Computed values

HSE06 gives Sr2BaAl (P4mm) (on the lattice of Sr2CaAl) a lowest optical phonon at the zone centre (negative if imaginary) of 56.45 cm⁻¹.
r2SCAN predicts that intermetallic Nb$_{6}$MoW$_{3}$ (Amm2, #38) has a lowest optical phonon at the zone centre (negative if imaginary) of 85.23 cm⁻¹.
PBEsol gives the calcium lanthanum sulfide CaLaS$_{2}$ (R-3m, #166) a lowest optical phonon at the zone centre (negative if imaginary) of 144.7 cm⁻¹, a resistivity from phonons at 300 K (in the basal plane) of 26.11 μΩ cm, a resistivity from phonons at 300 K (along c) of 31.04 μΩ cm, an electron-phonon coupling constant λ of 0.343 and an electrons' mean free path at 300 K of 6.936 nm.
PET-MAD-S 1.6 (machine-learned potential) predicts that the potassium calcium cadmium antimonide K$_{2}$CaCdSb$_{2}$ (P-4m2, #115) (+1.2% uniaxial strain parallel to [100]) has a lowest optical phonon at the zone centre (negative if imaginary) of 69.06 cm⁻¹.